r2SCAN run on (100)-oriented β-silver metavanadate surface (Cm), terminated by a half-occupied layer of Ag over O and O, from the bulk band edges finished: surface electron affinity χ = 4.8 eV
HSE06 run on Ga2GeS (I-42d), (001) surface, ending in half a plane of Ga over GeS, from the bulk band edges finished: surface electron affinity χ = 3.5 eV
r2SCAN run on GdY15O24 (C2), (001) surface, ending in YO2 over O, 2 Y, O, YO2, YO3 and 2 Y, from the bulk band edges finished: surface electron affinity χ = 0.7 eV
HSE06 run on (10-1)-oriented sodium trihydrogen selenite surface (P2_1/c), terminated by H (out of HO) over O, O (out of HO), O, NaHSe2, O and HO, from the bulk band edges finished: surface electron affinity χ = 2.2 eV
r2SCAN run on Ca3AlP3 (Pnma), (101) surface, ending in Ca (out of CaP) over P (out of CaP) and Ca, from the bulk band edges finished: surface electron affinity χ = 1.9 eV
HSE06 run on (10-10)-oriented Sr3Te2S surface (P-3m1), terminated by Sr (out of SrTe) over Te (out of SrTe) and SrS, from the bulk band edges finished: surface electron affinity χ = 0.7 eV
r2SCAN run on (10-1)-oriented strontium gallate surface (P2_1/c), terminated by a half-occupied layer of Sr over 2 O, from the bulk band edges finished: surface electron affinity χ = 1.9 eV
HSE06 run on (11-2)-oriented KGaCr2O8 surface (C2/m), terminated by O over O and 2 O, from the bulk band edges finished: surface electron affinity χ = 5.2 eV